DFT results

[r2SCAN+U] NiV(PO4)2 in P21/m: heat capacity C_v at 50 K = 18 J/(mol K), heat capacity C_v at 100 K = 67 J/(mol K), heat capacity C_v at 200 K = 145 J/(mol K), heat capacity C_v at 298 K = 193 J/(mol K), heat capacity C_v at 600 K = 258 J/(mol K), heat capacity C_v at 1000 K = 282 J/(mol K)
[r²SCAN] Ba3WO6 (tribarium tungstate) in R-3, no. 148: heat capacity C_v at 50 K = 57 J/(mol K), heat capacity C_v at 100 K = 113 J/(mol K), heat capacity C_v at 200 K = 177 J/(mol K), heat capacity C_v at 298 K = 208 J/(mol K), heat capacity C_v at 600 K = 237 J/(mol K), heat capacity C_v at 1000 K = 245 J/(mol K)